Computed values

| Crystal | Space group | Method | Result |
|---|---|---|---|
| Co2NiPAs2 | #36 | PBE | cell volume V (Z = 4) 319.0 Å³ |
| ordered Zr2.5Ti0.5O | #17 | r2SCAN | cell volume V 275.7 Å³; number of atoms in the cell 16; volume per atom 17.23 Å³ |
| AcRhTeO6 | P312 | r2SCAN | cell volume V 129.2 Å³; number of formula units Z 1; volume per atom 14.36 Å³ |
| YTl2BiSe2S2 | P2/m | r2SCAN | cell volume V (8 atoms) 226.7 Å³ |
| Mg3CrN4 | P-43m | r2SCAN+rVV10 | cell volume V (Z = 1) 95.12 Å³ |
| Ti2NiAu | P4mm | r2SCAN | cell volume V (Z = 1) 60.36 Å³ |
| ZnMnGe2O6 | #146 | HSE06 | cell volume V (hexagonal axes, 30 atoms) 305.1 Å³; volume per atom 10.17 Å³ |
| FePt4 | #166 | MEAM (force field) | cell volume V (hexagonal axes) 217.0 Å³; number of formula units Z 3 |
| In2GeSe4 | #12 | optB86b-vdW | cell volume V 354.5 Å³; number of formula units Z 2; volume per atom 25.32 Å³ |
| Pd2NiSi | Cmcm | r2SCAN | cell volume V 209.1 Å³; number of atoms in the cell 16 |
| V2MoPd | #123 | r2SCAN | cell volume V (Z = 1) 57.64 Å³ |
| Ag2CdGeS2Se2 | #42 | r2SCAN | cell volume V 789.1 Å³; number of formula units Z 4; volume per atom 24.66 Å³ |
| K2SbNbO6 | P4/mmm | PET-OMat-S (machine-learned potential) | cell volume V 131.9 Å³; number of formula units Z 1 |
| In3AlP4 | #25 | r2SCAN+SOC | cell volume V 194.3 Å³; number of formula units Z 1 |
| CuCd2GaSe4 | #82 | r2SCAN | cell volume V (Z = 2) 401.3 Å³ |
| Ag2CuO4 | #4 | r2SCAN+U | cell volume V 169.4 Å³; number of formula units Z 2 |